Calculated properties

tetragonal Sr<sub>2</sub>Zn<sub>2</sub>BiSbF<sub>2</sub> (P4mm) | PET-MAD-S 1.6 (machine-learned potential) | formation enthalpy -1.94 eV atom⁻¹
palmierite-type Sr<sub>3</sub>(PO<sub>4</sub>)<sub>2</sub> | RPBE | formation enthalpy -2.70 eV atom⁻¹; vs observed: formation enthalpy -4129 kJ/mol (298 K)
tetragonal Nb<sub>2</sub>Ir<sub>2</sub>Au (P4/mbm) | r2SCAN | formation enthalpy -0.44 eV atom⁻¹
hexagonal SnBeSeTe (P6<sub>3</sub>mc) | r²SCAN+rVV10 | formation enthalpy -0.37 eV atom⁻¹
monoclinic Cu<sub>2</sub>GeS<sub>3</sub> (Cc) | BLYP | formation enthalpy -0.35 eV atom⁻¹; vs observed: formation enthalpy -213.7 kJ/mol, or -0.3691 eV/atom (298 K, EMF)
tetragonal NiAg<sub>2</sub>In (I4/mmm) | RPA@r²SCAN | formation enthalpy 0.04 eV atom⁻¹